Calculations on the silver manganese oxide AgMnO$_{2}$ [P$\bar{1}$] with DFT-PBEsol yield a unit-cell volume (4 atoms) of 48.29 Å³ and a volume per atom of 12.07 Å³.
With DFT-PBEsol, we obtain for SiCN$_{2}$ [Pmn2$_{1}$] a unit cell volume (Z = 2) of 71.51 Å³ and a volume per atom of 8.938 Å³.
Calculations on La$_{3}$O$_{2}$Se$_{2}$ [C2/m] with DFT-r2SCAN yield a conventional cell volume (28 atoms) of 647.4 Å³ and a volume per atom of 23.12 Å³.
Calculations on Sc$_{5}$Co$_{2}$In$_{4}$ intermetallic [Pbam] with r²SCAN+rVV10 yield a unit cell volume (Z = 2) of 429.0 Å³.
Calculations on the titanium gallium nitride Ti$_{2}$GaN [R$\bar{3}$m] with DFT-HSE06 yield a unit cell volume (hexagonal axes) of 153.6 Å³ and a number of formula units Z of 3.
With DFT-r2SCAN, we obtain for Mg$_{6}$HgIn intermetallic [P$\bar{6}$m2] a cell volume of 171.2 Å³ and a number of formula units Z of 1.
With r²SCAN+D3(BJ), we obtain for the magnesium indium aluminum sulfide Mg$_{3}$InAlS$_{6}$ [R3m] a conventional cell volume (hexagonal axes, 33 atoms) of 714.9 Å³.
With revTPSS, we obtain for WC-type TaAs a conventional cell volume (2 atoms) of 34.13 Å³.
Calculations on the lead zinc niobium oxide Pb$_{3}$ZnNb$_{2}$O$_{9}$ [Cm] with DFT-r2SCAN yield a cell volume of 409.5 Å³ and a number of atoms in the cell of 30.
With DFT-r2SCAN, we obtain for TaNb$_{2}$W$_{2}$ intermetallic [I4/mmm] a unit cell volume (Z = 2) of 170.3 Å³.
Calculations on HgSnZn2Te4 [C2/m] with MACE-MPA-0 (machine-learned potential) yield a conventional cell volume (Z = 2) of 438.1 Å³.
With DFT-PBE, we obtain for delafossite AgCoO2 [R-3m] a unit cell volume (hexagonal axes) of 131.6 Å³ and a number of atoms in the cell of 12.
Calculations on Sb$_{4}$SeS$_{3}$I$_{4}$ [Pm] with PET-OMat-S+D3(BJ) (machine-learned potential) yield a unit cell volume (Z = 1) of 352.3 Å³.
Calculations on Mg(BF4)F [C2/c] with DFT-r2SCAN yield a unit cell volume (Z = 4) of 323.4 Å³.
With DFT-PBEsol, we obtain for the magnesium cadmium mercury telluride MgCd$_{4}$Hg$_{3}$Te$_{8}$ [P3m1] a volume of the conventional unit cell of 547.4 Å³ and a number of formula units Z of 1.
With r²SCAN+rVV10, we obtain for Ra3Ir4Sn4 [I-43m] a conventional cell volume of 572.2 Å³ and a number of atoms in the cell of 22.
Calculations on C15 LaPt$_{2}$ [Fd$\bar{3}$m] with DFT-PBE yield a cell volume (Z = 8) of 486.2 Å³ and a volume per atom of 20.26 Å³.
With PBE+D3(BJ), we obtain for the zirconium tin sulfide ZrSnS$_{4}$ [P2/m] a volume of the conventional unit cell of 132.9 Å³ and a number of formula units Z of 1.
Calculations on Cu$_{2}$AsF [Cmcm] with r²SCAN+rVV10 yield a unit cell volume (16 atoms) of 230.6 Å³.
With PBE+D3(BJ), we obtain for the tin molybdenum sulfide SnMo$_{3}$S$_{8}$ [P$\bar{6}$m2] a cell volume of 220.0 Å³ and a number of formula units Z of 1.
Calculations on the zirconium titanium molybdenum silicide Zr$_{2}$TiMoSi$_{4}$ [Pm] with DFT-r2SCAN yield a cell volume of 128.0 Å³ and a number of formula units Z of 1.
With SevenNet-l3i5 (machine-learned potential), we obtain for L21 NbRu$_{2}$Al a cell volume V (Z = 4) of 239.2 Å³.
Calculations on PbSi$_{5}$C$_{6}$ [P3m1] with DFT-PBE yield a cell volume of 140.3 Å³, a number of formula units Z of 1 and a volume per atom of 11.69 Å³.
With DFT-r2SCAN, we obtain for the indium niobium oxide InNbO$_{4}$ [Pnc2] a unit cell volume of 145.9 Å³ and a number of atoms in the cell of 12.
Calculations on Re1 S3 Te1 V1 [P3m1, no. 156] with r²SCAN+D3(BJ)-ATM yield a volume of the unit cell of 111.0 Å³ and a number of formula units Z of 1.
With r²SCAN+rVV10, we obtain for the sodium titanium chloride Na$_{3}$TiCl$_{7}$ [Cm] a unit-cell volume (Z = 2) of 521.6 Å³ and a volume per atom of 23.71 Å³.
Calculations on Li$_{2}$Cd$_{2}$PSb [R3m] with revPBE0 yield a unit cell volume (hexagonal axes) of 399.0 Å³, a number of formula units Z of 3 and a volume per atom of 22.17 Å³.
Calculations on Sr2CuO2I2 [I4/mmm] with PBE+D3(BJ) yield a cell volume V (Z = 2) of 318.3 Å³.
With PBE0, we obtain for the nickel zirconium tin oxide NiZr$_{12}$Sn$_{3}$O$_{32}$ [P1] a cell volume V (Z = 1) of 554.9 Å³.
With DFT-HSE06, we obtain for tetragonal GeP [I4mm] a cell volume V of 70.57 Å³, a number of atoms in the cell of 4 and a volume per atom of 17.64 Å³.
Calculations on the cesium rubidium manganese oxide Cs$_{2}$Rb$_{2}$Mn$_{2}$O$_{5}$ [C2/c] with PBE+U yield a cell volume (Z = 4) of 993.1 Å³.
With DFT-r2SCAN, we obtain for NaSr$_{2}$CuTi$_{2}$Ta$_{2}$O$_{12}$ [P4$_{2}$/n] a unit cell volume of 466.4 Å³, a number of formula units Z of 2 and a volume per atom of 11.66 Å³.